Simulation summary

Crystal & Symmetry & Case & Theory & Remark & Result \\
\hline
B4 magnesium selenide & - & -3% biaxial strain in the (10-10) plane & DFT (r2SCAN) & - & volume per atom 26 Å3/atom \\
amorphous Al2O3 & - & interstitial Au atom, mean over sites & DFT (r2SCAN) & the same calculation in HSE06 failed its lab check; a learned potential made the glass & triple donor level (3+/2+) above Ev 0.11 eV; double donor level (2+/+) above Ev 0.07 eV; donor level (+/0) above Ev 2.55 eV; acceptor level (0/−) above Ev 2.20 eV; transition level (3+/+) above Ev 0.09 eV; transition level (+/−) above Ev 2.38 eV \\
HgInSBr & P3m1 & - & r2SCAN+rVV10 & - & computed lowest direct energy gap with spin–orbit effects 1.46 eV \\
barium zinc nitride (Ba2ZnN2) & I4/mmm & Ba on the Zn site & r2SCAN with HSE06 band edges & - & zero-phonon line (ZPL) for electron capture at q = +1 0.73 eV; structural relaxation energy after a defect of charge +1 captures an electron 0.36 eV; mean energy of the phonons coupled to electron capture by a center of charge +1 43 meV; classical nonradiative multiphonon (NMP) barrier for electron capture in charge state +1 0.09 eV; luminescence peak if a centre of charge +1 captures an electron radiatively 0.37 eV; photoluminescence linewidth at 300 K for recombination of a conduction-band electron with the defect in charge state +1 0.36 eV \\